First-principles data

YZr₄N₄ (No. 87) by DFT (r2SCAN) → real relative permittivity (n² − k²) at 633 nm -8.5, imaginary part of the dielectric constant at a wavelength of 633 nm 19
BeZn₂STe₂ (No. 186), biaxial ε∥ = +3%, (11-20) plane by PBEsol+D3(BJ) → V/N 23.2 A^3/atom
Mn2Pd5Sn (Pbam), (201) surface by DFT (r2SCAN) → surface energy σ 1.35 J/m²
(01-11) Ni₂Cu surface (No. 164) by DFT (r2SCAN) → surface energy σ 1.92 J/m²
CaHfS₃ (No. 62) by DFT (r2SCAN) → shear modulus of elasticity 44.8 GPa, tensile modulus 113 GPa, negative ratio of transverse to axial strain 0.26, volumetric mass density 4.78 g/cm3, inverse volume compressibility 77.0 GPa, universal anisotropy 0.40
F-43m ScPdSb(110) on P42/mnm MgF2(110) by r2SCAN+rVV10 with HSE06 band edges → valence-band edge of ScPdSb above that of MgF₂ 7.29 eV, conduction-band edge of ScPdSb above that of MgF₂ -1.95 eV
Ba₃Ag₂Au₃ (No. 63) by DFT (r2SCAN) → Ag-site Vzz 9.77 ×10²¹ V/m², asymmetry parameter of the electric field gradient at Ag 0.10
AgPSe₃ (No. 12) by r2SCAN+rVV10 (remark: elastically unstable) → 44 component of the elastic stiffness tensor in Voigt notation 8.3 GPa, 55 component of the elastic stiffness tensor in Voigt notation 15.5 GPa, 66 component of the elastic stiffness tensor in Voigt notation -3.7 GPa, 15 component of the elastic stiffness tensor in Voigt notation 1.2 GPa, 25 component of the elastic stiffness tensor in Voigt notation -1.2 GPa, 35 component of the elastic stiffness tensor in Voigt notation 11.0 GPa
Ba₂IrZnO₆ (No. 225), chlorine at the oxygen position (Cl_O), site fraction 1/18 by r2SCAN+D3(BJ)-ATM (remark: not the ground state; doubtful: it includes the strain energy of another functional's geometry) → substitutional energy 1.80 eV
amorphous Si63Ca37 oxynitride with 52% N by r2SCAN+rVV10 (remark: a learned potential made the glass) → specific mass 2.92 g/cm3
amorphous Be0.8Ta0.2O1.11N0.12 on Ge by dielectric-dependent PBE0 (remark: a learned potential made the glass; this method failed its lab check) → calculated gate dielectric bandgap 5.963 eV
Cd2ZnTe2Se (Cmc21), F on Se's site, in the growth that favours it most by r2SCAN+rVV10 with HSE06 band edges → E_f(q = +1, EF = E_VBM) 0.30 eV, E_f(q = 0, EF = E_VBM) 1.89 eV, E_f(q = -1, EF = E_VBM) 2.70 eV
CsK₂Sb₂Br₉ (No. 164) by r2SCAN+rVV10 shifted to the HSE06 gap → calculated excess of the optical onset over the energy gap 0.06 eV, direct absorption edge (α = 10 μm⁻¹) 2.68 eV, α_dir(589 nm) 0.00 per μm, maximum theoretical PV efficiency for a 0.5-micrometer-thick absorber (direct absorption only) 15.0 %
ullmannite-type IrSbSe (P213), Ir vacancy by r2SCAN with HSE06 band edges (remark: further charges may be stable) → ZPL energy for electron capture by the 0 charge state 0.96 eV, Franck–Condon shift for electron capture at charge 0 0.08 eV, vertical emission energy for radiative electron capture by the 0 state 0.88 eV, full width at half maximum of the emission band at 300 K for electron capture at charge 0 0.15 eV
PbReO₄Cl (No. 31) by r2SCAN shifted to the HSE06 gap with spin–orbit coupling → static index of refraction (electronic only) 2.15, ε_inf 4.60, refractive index at a wavelength of 589 nm 2.22, optical birefringence (λ → ∞) 0.039, double refraction for 589 nm light 0.052, Abbe value 21
Ba2Pt7O18 (P-1) by DFT (r2SCAN) → formation energy relative to the convex hull 0.0 meV per atom, E_coh per atom 4.54 eV/atom, volumetric mass density 9.77 g/cm3, spin-orbit-corrected formation energy per atom -1.050 eV/atom
BaMgMnS₃ (No. 63), temperature: 300 K by DFT (r2SCAN) → median mean free path of heat carriers 8.8 nm, median speed of heat-carrying phonons 2.2 km s⁻¹, median lifetime of heat-carrying phonons 4.0 ps
CsUTe₂ (No. 194) by r2SCAN+rVV10 → net magnetic moment μ 0.00 Bohr magnetons per atom
ScFeGe (No. 189) by DFT (r2SCAN) → number of electrons in occupied 3d states per Sc atom 1.9, Sc 3d-band center vs. EF (occupied states) -1.93 eV, number of electrons in occupied 3d states per Fe atom 6.7, Fe 3d-band center vs. EF (occupied states) -2.64 eV, number of electrons in occupied 4s states per Ge atom 1.4, Ge 4s-band center vs. EF (occupied states) -9.09 eV
Na₄Bi₂O₅ (No. 2) by hybrid DFT (HSE06) → calculated minimum direct energy gap 3.15 eV
Ca₂NiRhGa (No. 44) by DFT (r2SCAN) → volume-specific absorption cross-section σ_abs/V of a small sphere in H₂O (400–700 nm) 20 μm²/μm³, volume-specific absorption cross-section σ_abs/V of a small sphere in H₂O (700–1350 nm) 7.3 μm²/μm³
Ag₂HgSiOTe₃ (No. 8) by DFT (r2SCAN) → formation energy from the elements -0.39 eV/atom
amorphous IZO (In:Zn = 91:9) by r2SCAN+rVV10 (remark: a learned potential made the glass; this method failed its lab check; its conductivities tend to be low) → Allen–Feldman thermal conductivity κAF at T = 100 K 0.467 W/(m K), Allen–Feldman thermal conductivity κAF at T = 150 K 0.616 W/(m K), Allen–Feldman thermal conductivity κAF at T = 200 K 0.719 W/(m K), Allen–Feldman thermal conductivity κAF at T = 250 K 0.788 W/(m K), Allen–Feldman thermal conductivity κAF at T = 400 K 0.891 W/(m K), Allen–Feldman thermal conductivity κAF at T = 500 K 0.920 W/(m K)
Y₂WO₆ (No. 136), temperature: 300 K by DFT (r2SCAN) → median mean free path of heat carriers 22 nm, median speed of heat-carrying phonons 3.0 km s⁻¹, median lifetime of heat-carrying phonons 5.4 ps
Hf₂ScN (No. 194), ε_[11-20] = +1.2%, uniaxial by DFT (PBEsol) → V/N 17.3 A^3/atom
Gd₂AgHg (No. 225) by DFT (r2SCAN) → real relative permittivity (n² − k²) at 633 nm 0.11, imaginary part of the dielectric constant at a wavelength of 633 nm 13
Ir(111) on Li2O(110) (antifluorite structure) by r2SCAN+rVV10 (remark: this method failed a lab check: a work of adhesion's change between two substrates) → work of separation (WoS) 1.15 J/m², adhesion energy Wad (capped at twice the metal's surface energy) 1.15 J/m², angle of contact 127 degrees
K₈Sb₂Po (No. 71) by r2SCAN+rVV10 → average Bader volume of K 25.7 Å³, average Bader volume of Sb 75.2 Å³, average Bader volume of Po 76.8 Å³
A15 Mo₃Ge by DFT (r2SCAN) → mean linear CTE at 300 K 6.4 10⁻⁶/K, mean αL (300–1000 K) 6.8 10⁻⁶/K, fully quasi-harmonic thermal expansion coefficient at 300 K 6.6 10⁻⁶/K, mode-averaged Grüneisen parameter ⟨γ⟩ at T = 300 K 1.86, thermal pressure slope αV·KT at 300 K 4.8 MPa/K, zero-point volume expansion 0.30 % of volume
Dy₁₁In₆Si₄ (No. 139) by DFT (r2SCAN) → avg. Bader charge (Dy) 1.42 e, avg. Bader charge (In) -1.23 e, avg. Bader charge (Si) -2.06 e
MgZn₄Se₅ (No. 156), hydrogen interstitial (Hᵢ) by the study of a defect in DD-RSH-CAM (with r2SCAN's lattice and size correction) → acceptor charge transition level (CTL) of the defect above EV in DD-RSH-CAM 1.92 eV, DD-RSH-CAM energy separation between the deepest defect level and the nearer of the VBM and CBM 1.29 eV, Hi donor transition level below the CBM, calculated with DD-RSH-CAM 1.29 eV, E_f(H_i⁺) at the VBM (DD-RSH-CAM, relative to H₂ gas) 0.29 eV
Ba₃Sr₃Bi₂N₂ (No. 194) by r2SCAN+rVV10 → VB1–VB2 splitting 0.10 eV